S (sulfur) in No. 154 by PET-OMAD-S+D3(BJ) (machine-learned potential) → unit cell volume (3 atoms) 60.88 Å³
Ta2TiSiC4 in No. 156 by MACE-MPA-0 (machine-learned potential) → unit cell volume 102.6 Å³, number of formula units Z 1, volume per atom 12.83 Å³